First-principles data

When the LaCu<sub>2</sub>(10-11)/nickel monoaluminide (110) interface is calculated with r2SCAN+rVV10, the work of separation is 2.58 J/m², the shortest distance across is 2.37 Å and the contact potential is -1.72 eV.
We ran r2SCAN+rVV10 on the platinum digermanide (110)/tin(101) interface and found that its work of separation is 1.29 J/m², its shortest distance across is 2.72 Å and its contact potential is 0.23 eV.
We ran r2SCAN+rVV10 on the magnesium germanium nitride (010)/rubidium sulfide (110) interface and found that its work of separation is 0.627 J/m², its shortest distance across is 2.32 Å and its interface dipole is 1.67 eV.
When the iron diarsenide (101)/lead zirconate (001) interface is calculated with r2SCAN+rVV10, the work of separation is 1.17 J/m², the shortest distance across is 1.93 Å and the interface dipole is 1.39 eV.
When the sodium bromide (100)/nickel oxide (100) interface is calculated with r2SCAN+rVV10, the work of separation is 0.414 J/m², the shortest distance across is 3.03 Å and the interface dipole is -0.717 eV.
When the antimony telluride (0001)/thulium oxysulfide (0001) interface is calculated with r2SCAN+rVV10, the work of separation is 0.322 J/m², the shortest distance across is 3.29 Å and the interface dipole is -0.0166 eV.
When the aluminum(100)/Ba<sub>5</sub>Sb<sub>4</sub>(001) interface, fit 2 is calculated with r2SCAN+rVV10 (remark: this method failed a lab check: work of separation), the work of separation is 0.731 J/m².
We ran r2SCAN+rVV10 on P63/m Nb3S4(10-10) on Pm-3m LaPb3(110) and found that its work of separation is 1.57 J/m², its shortest distance across is 2.86 Å and its contact potential is 0.371 eV.
When the germanium monosulfide (001)/Lu<sub>2</sub>WO<sub>6</sub>(001) interface is calculated with r2SCAN+rVV10, the work of separation is 0.77 J/m², the shortest distance across is 1.77 Å and the interface dipole is 0.42 eV.
When the tetragonal barium titanate (100)/Sr<sub>2</sub>ZnN<sub>2</sub>(001) interface is calculated with r2SCAN+rVV10, the work of separation is 3.38 J/m².
When P21 Te2O5(100) on P-3m1 BaMg2As2(0001) is calculated with r2SCAN+rVV10, the work of separation is 2.38 J/m², the shortest distance across is 1.91 Å and the interface dipole is 2.40 eV.
When the lanthanum disilicate (001)/trigonal lanthanum oxide (0001) interface is calculated with r2SCAN+rVV10, the work of separation is 1.22 J/m², the shortest distance across is 2.17 Å and the interface dipole is 0.47 eV.
We ran r2SCAN+rVV10 on the Al<sub>5</sub>C<sub>3</sub>N(0001)/cuprous oxide (111) interface and found that its work of separation is 1.53 J/m², its shortest distance across is 1.86 Å and its interface dipole is -0.656 eV.
When the lanthanum tristannide (111)/sodium sulfide (111) interface is calculated with r2SCAN+rVV10 (remark: this method failed a lab check: work of separation), the work of separation is 0.39 J/m².
We ran r2SCAN+rVV10 on the lanthanum copper oxysulfide (102)/AgLaOS(102) interface and found that its work of separation is 1.73 J/m², its shortest distance across is 2.36 Å and its interface dipole is -0.0491 eV.
We ran r2SCAN+rVV10 on R-3c GaF3(01-12) on R-3c TeO3(01-12), fit 2 and found that its work of separation is 2.42 J/m², its shortest distance across is 1.86 Å and its interface dipole is 0.452 eV.
When the orthorhombic bismuth vanadate (010)/magnesium germanium nitride (010) interface is calculated with r2SCAN+rVV10, the work of separation is 1.68 J/m², the shortest distance across is 1.81 Å and the interface dipole is 1.28 eV.
When the ruthenium(10-11)/Sr<sub>3</sub>P<sub>2</sub>O<sub>8</sub>(0001) interface, fit 2 is calculated with r2SCAN+rVV10 (remark: this method failed a lab check: work of separation), the work of separation is 0.836 J/m².
When ThTe<sub>3</sub> (2L) is calculated with r2SCAN+rVV10 (remark: this method failed a lab check: work of separation), the work of separation is 0.290 J/m².
When the lithium(100)/Cu<sub>3</sub>Sn(001) interface, fit 3 is calculated with r2SCAN+rVV10, the work of separation is 1.67 J/m², the shortest distance across is 2.35 Å and the contact potential is -1.51 eV.
We ran r2SCAN+rVV10 on the triclinic HZO(110) [baddeleyite (110)]/lithium tantalate (11-20) interface and found that its work of separation is 2.30 J/m², its shortest distance across is 1.94 Å and its interface dipole is -1.08 eV.
We ran r2SCAN+rVV10 on the PtSn(10-11)/zirconium silicate (100) interface (remark: this method failed a lab check: work of separation) and found that its work of separation is 0.76 J/m².
When Pa-3 PtAs2(100) on I41/amd Mg2NF(001) is calculated with r2SCAN+rVV10, the work of separation is 0.921 J/m², the shortest distance across is 1.97 Å and the interface dipole is 2.28 eV.
When the beryllium selenide (110)/TaRuSb(110) interface is calculated with r2SCAN+rVV10, the work of separation is 1.03 J/m², the shortest distance across is 2.48 Å and the interface dipole is 0.398 eV.